| Crystal | Space group | Case | Theory | Remark | Result |
|---|---|---|---|---|---|
| PdIr2Nb3 | #123 | 193Ir Mössbauer resonance | DFT (r2SCAN) | - | isomer shift at Ir nuclei with respect to a metallic Ir absorber 1.13 mm/s |
| NiFePt2Ca4N2 | #139 | - | MACE-MPA-0 (machine-learned potential) | - | lowest zone-centre optic mode frequency (negative when imaginary) 36.58 cm^-1 |
| C10H9ClO2 | P-1 | - | r2SCAN+rVV10 | - | stiffness coefficient c11 41.1 GPa; stiffness coefficient c12 15.6 GPa; stiffness coefficient c13 10.7 GPa; stiffness coefficient c22 16.8 GPa; stiffness coefficient c23 8.5 GPa; stiffness coefficient c33 23.8 GPa |
| AlInCu2Pt2Hf2 | #115 | - | DFT (r2SCAN) | - | average Bader volume per Hf atom 13.1 Å³; average Bader volume per Pt atom 24.9 Å³; average Bader volume per Cu atom 14.8 Å³; average Bader volume per In atom 17.1 Å³; average Bader volume per Al atom 7.8 Å³ |
| ZnPt2Hf | #139 | - | DFT (r2SCAN) | - | ωp 1.91 eV; Fermi velocity vF (rms) 5.60 ×10⁵ m/s; ρλ 79.4 ×10⁻¹⁶ Ω m²; ħω_p,min 1.86 eV; Drude plasma energy (maximum over directions) 2.01 eV; resistivity–mean free path product along the best axis 70.4 ×10⁻¹⁶ Ω m² |
| Sc5Si2Te | #140 | - | DFT (r2SCAN) | - | total spin moment M_spin with spin–orbit coupling (SOC) 3.17 μB per formula unit |
| YCa6Se8 | #225 | neutral Se vacancy defect (6-fold site), 30-atom supercell, elemental reference states | hybrid DFT (HSE06) | doubtful: it includes the strain energy of another functional's geometry | formation energy 0.9 eV |
| SnMgP | #166 | - | r2SCAN+SOC | - | DOS near EF (about ±0.2 eV) 0.013 states/eV per atom |
| Ac3ZnFe2O9 | P-3m1 | - | r2SCAN+U | - | minimum Fe–O interatomic distance 1.93 Å; minimum Zn–O interatomic distance 2.03 Å; minimum Ac–O interatomic distance 2.79 Å |
| TaVRh2 | P4/mmm | - | r2SCAN+SOC | - | orbital moment per Ta atom (M ∥ c) -0.003 μB; orbital moment μL of Ta for b-axis magnetisation -0.001 μB; orbital moment μL of V for b-axis magnetisation 0.000 μB |
| AlGaY2 | #225 | - | DFT (r2SCAN) | - | average Bader volume per Y atom 17.5 Å³; average Bader volume per Ga atom 28.1 Å³; average Bader volume per Al atom 29.1 Å³ |
| Zr3MgSc2 | #63 | - | DFT (r2SCAN) | metallic, and in good metals electrons carry most of the heat | B/G ratio 2.06; longitudinal wave velocity 4.95 km/s; shear-wave speed cs 2.69 km/s; average elastic wave velocity vm 3.00 km/s; ΘD 312 K; κL,min 0.70 W/(m·K) |
| In2SiS3(0 1 0) | #2 | In-terminated, with InS2 beneath | r2SCAN+rVV10 | - | surface energy σ 0.2 J m⁻² |
| rhombohedral Bi2Se3 | R-3m | C substituting for Se (3-fold site), 4.76% C | rVV10 | doubtful | total spin magnetic moment of the cell 0.477 μB; highest spin magnetic moment among all atomic sites 0.484 μB |
| CuLa3O | #62 | - | DFT (r2SCAN) | - | calculated band gap 0.0 eV |
| Mn5LaSr4O13 | #6 | - | r2SCAN+U | - | stiffness coefficient c11 211 GPa; stiffness coefficient c12 88.8 GPa; stiffness coefficient c13 73.6 GPa; stiffness coefficient c22 282 GPa; stiffness coefficient c23 93.8 GPa; stiffness coefficient c33 218 GPa |
| HgRhPu | #63 | - | DFT (r2SCAN) | - | main component Vzz of the EFG tensor at Rh -14.7 ×10²¹ V/m²; electric field gradient asymmetry η at the rhodium nucleus 0.47 |
| OsNa2O4 | #189 | - | r2SCAN+rVV10 | - | magnetic moment 0.0 μB per atom |
| Zn4P6N12S | #217 | substitutional C on the N site | r2SCAN with HSE06 band edges | - | PL FWHM (300 K, electron capture, initial charge 0) 0.66 eV |
| Cu5AgPt2 | #123 | - | EAM (force field) | - | volume per atom 13 Å³/atom |
| Cu2Ge3O8 | #12 | absolute temperature 300 K | DFT (r2SCAN) | - | lattice thermal conductivity κL of an individual 100 nm crystallite along the a axis 4.8 W/(m·K); grain-interior phonon thermal conductivity parallel to b at 100 nm grain size 7.6 W/(m·K); c-axis κph within one 100 nm crystallite 6.7 W/(m·K) |
| Y3P2S | Immm | - | DFT (r2SCAN) | - | CIELAB lightness 57; a* -2; b* value -5; chroma (C*ab) 6 |
| Ag2In2SiS6 | Cc | electrons | HSE06+SOC | - | S (300 K, doping 1e+18 cm⁻³) -317 μV K⁻¹; S (300 K, doping 1e+19 cm⁻³) -139 μV K⁻¹; S (300 K, doping 1e+20 cm⁻³) -38 μV K⁻¹ |
| PbPF7 | #2 | - | r2SCAN+rVV10 shifted to the HSE06 gap | - | photon energy hν at the 1 per micron onset of direct absorption 7.39 eV; calculated absorption onset relative to the band gap 0.18 eV; photon energy hν at the 10 per micron onset of direct absorption 7.73 eV; direct optical absorption coefficient α at λ = 589 nm 0.00 per μm; limiting efficiency of a 0.5-micrometre-thick solar cell based on the direct absorption spectrum 0.0 % |